DFT results

Crystal & Symmetry & Functional & Electron effective mass [m_e] \\
\hline
Zr$_{3}$Pt$_{4}$As$_{4}$ & I$\bar{4}$2m, no. 121 & HISS & 0.32 \\